Compound  Space group  Case  Theory  Remark  Result
C17H15NO4  No. 1  +2% (001) biaxial strain, out-of-plane dimension fixed  PET-MAD-S 1.6+D3(BJ) (machine-learned potential)  -  E(ε) − E(0) 0.538 meV atom⁻¹; average in-plane stress (tensile positive) 0.427 GPa
ZrTi3O8  No. 6  -1.2% axial strain in the [010] direction  PET-MAD-S 1.6 (machine-learned potential)  -  E(ε) − E(0) 1.809 meV atom⁻¹; σ_uniaxial (tensile > 0) -4.029 GPa
Ru6Cu2IrCo6  Cm  -1.6% uniaxial strain along [001]  PET-OMat-S (machine-learned potential)  not the ground state  E(ε) − E(0) 3.553 meV atom⁻¹; σ_uniaxial (tensile > 0) -5.713 GPa
Ga3AlP2Sb2  No. 160  uniaxial [11-20] strain of +2.4%, laterally clamped  r²SCAN  -  E(ε) − E(0) 4.801 meV atom⁻¹; σ_uniaxial (tensile > 0) 2.622 GPa
AuAsS  No. 29  -1.5% (001) biaxial strain  r2SCAN+D3(BJ)  -  E(ε) − E(0) 3.930 meV atom⁻¹; average in-plane stress (tensile positive) -1.915 GPa
Rb2SiSb2  No. 72  -0.5% (010) biaxial strain  r2SCAN+D3(BJ)-ATM  -  E(ε) − E(0) 0.300 meV atom⁻¹; average in-plane stress (tensile positive) -0.254 GPa
silver aluminium sulfide (AgAlS2)  No. 156  +1% (10-10) biaxial strain, out-of-plane dimension fixed  PET-OMAD-S (machine-learned potential)  -  E(ε) − E(0) 2.316 meV atom⁻¹; average in-plane stress (tensile positive) 2.037 GPa
magnesium metagermanate ilmenite  -  -3% (10-10) biaxial strain  MACE-MPA-0+D3(BJ) (machine-learned potential)  -  E(ε) − E(0) 19.83 meV atom⁻¹; average in-plane stress (tensile positive) -11.13 GPa